Computed values

[HSE06] Re(NH3)2O(OH)2·2H2O (space group No. 2): calculated minimum direct band gap = 0.99 eV
[HSE06] Br4InRbZn (space group No. 11): calculated minimum direct band gap = 4.24 eV, calculated E_g (with SOC) = 3.94 eV
[HSE06] CuO3Se (space group No. 2): calculated minimum direct band gap = 3.17 eV
[HSE06] Cl2Cu3O8PbV2 (space group No. 72): calculated minimum direct band gap = 2.79 eV, calculated E_g (with SOC) = 2.75 eV
[HSE06] Cs2MnRhS4 (space group C2/c): calculated minimum direct band gap = 0.91 eV
[CAM-B3LYP] Rh2S3 (space group Pbcn), on the r2SCAN structure: calculated minimum direct band gap = 3.67 eV [measured: band gap = 0.8 eV (orthorhombic, thermal gap)]
[HSE06] Zn4MnSe4S (space group Imm2): calculated minimum direct band gap = 2.69 eV